Computed values

compound & symmetry & functional & remark & result \\
\hline
LaPdPb & P$\bar{6}$2m & r²SCAN & - & magnetic moment per formula unit 0.00 μB \\
Ni3Rh & Pm-3m & HSE06 & - & total magnetic moment per formula unit 4.16 μB \\
Cd$_2$PI & Pna2$_1$ & r²SCAN & - & net moment 0.00 μB/formula unit \\
Na$_4$SrSeI$_4$ & I4/mmm & r²SCAN & - & magnetic moment 0.00 μB/formula unit \\
Re2V2S7Te & P3m1 & LDA & - & total spin moment 0.02 μB/formula unit \\
TaSiN$_3$ & Pca2$_1$ & r²SCAN & - & magnetic moment 0.00 μB/formula unit \\
K$_8$Pd$_6$Se$_{13}$ & R$\bar{3}$m & r²SCAN & - & net moment per formula unit 0.00 μB \\
HoMo$_2$Ru$_4$Ge$_2$ & P4/mmm & PBE & 4f moments left out & magnetic moment 0.00 μB per formula unit \\
Gd$_2$Mn$_2$O$_7$ & C2/m & PBEsol & another spin order may be lower & total magnetic moment 20.00 μB per formula unit \\
Ti$_2$P$_5$O$_{16}$ & P2/c & r²SCAN & the magnetic order is undecided & magnetic moment 1.00 μB/formula unit \\
LiGa$_6$Si & Cmc2$_1$ & r2SCAN+rVV10 & - & total spin moment 0.00 μB/formula unit \\
Eu$_2$FeAlF$_9$ & P2$_1$ & PBE+U & another spin order may be lower & magnetic moment per formula unit 10.00 μB \\
CaTa$_2$O$_4$ & Pbcm & HSE06 & - & total magnetic moment per formula unit 0.00 μB \\
Mg₃FeInN₄ & P1̄ & r²SCAN & - & magnetic moment 0.00 μB/formula unit \\
KNaTc2O6 & Fm-3m & r²SCAN & - & total spin moment 0.00 μB/formula unit \\
Hf$_3$TiC$_4$ & R$\bar{3}$m & r²SCAN & - & net magnetic moment 0.00 μB per formula unit \\